Computed values

Task: estimate the DFT-r2SCAN result for ZrGeTe [P4/nmm].
Answer: unit cell volume 143.2 Å³, number of formula units Z 2 and volume per atom 23.87 Å³

Task: estimate the DFT-PBEsol result for the manganese platinum arsenide Mn3PtAs [P-4m2].
Answer: cell volume (Z = 1) 87.90 Å³

Q: What does r2SCAN+rVV10 give for the magnesium mercury zinc selenide Mg2HgZn2Se5 [C2]?
A: The unit cell volume is 500.6 Å³, the number of formula units Z is 2 and the volume per atom is 25.03 Å³.

Q: What does SevenNet-l3i5 (machine-learned potential) give for the mercury zinc selenide HgZnSe2 [P3m1]?
A: The unit-cell volume is 108.6 Å³ and the number of atoms in the cell is 4.

Task: estimate the r2SCAN+U+rVV10 result for the lithium manganese chloride Li3Mn2Cl8 [C2/m].
Answer: unit cell volume (Z = 2) 521.6 Å³

Task: estimate the optB88-vdW result for CoPd3Ge2Si2 [Pm].
Answer: unit cell volume 122.4 Å³, number of formula units Z 1 and volume per atom 15.30 Å³

Task: estimate the r2SCAN+rVV10 result for the nickel scandium chloride NiSc6Cl10 [P-1].
Answer: volume of the unit cell (17 atoms) 385.0 Å³ and volume per atom 22.65 Å³

Task: estimate the DFT-PBEsol result for PdCuZn4 [C2/m].
Answer: unit cell volume 159.4 Å³ and number of atoms in the cell 12